Compound  Symmetry  Case  Method  Result
monoclinic Tl2HfBr2I4  #12  -  TM  V/N 35.8 A^3/atom
triclinic Ag3(SO4)4  #2  (1 1 0) surface, on: anion  r²SCAN  ΔE_H* (anion site) -2.13 eV
hexagonal Zr3PdAu2Zn3  #189  -  vdW-DF3-opt1  density of states within about 0.2 eV of the Fermi energy 0.613 states/eV per atom
monoclinic CrSbI6  #5  -  HSE06  largest absolute integrated magnetization in any Cr atomic sphere 3.17 μ_B
hexagonal Ca6MnP5  #193  -  HSE06  calculated band gap 0.00 eV
CoSiP2  C2  -  PBEsol+DMFT  maximum PM-phase persistent d-shell moment 0.258 μ_B; largest instantaneous d-shell magnetic moment 1.419 μ_B; mass enhancement m*/m 1.389
zinc-blende GaAs  #216  Ru on the Ga site (Ru_Ga)  DD-RSH-CAM  charge-state transition level (1+/0) referenced to the VBM 0.59 eV; charge-state transition level (1+/0) under the CBM 0.94 eV; charge-state transition level (0/1−) referenced to the VBM 1.21 eV; charge-state transition level (0/1−) under the CBM 0.32 eV
YCuSn2  P4/nmm  -  r²SCAN  elastic stiffness C11 133 GPa; elastic stiffness C12 53.8 GPa; elastic stiffness C13 45.5 GPa; elastic stiffness C33 91.5 GPa; elastic stiffness C44 34.3 GPa; elastic stiffness C66 52.4 GPa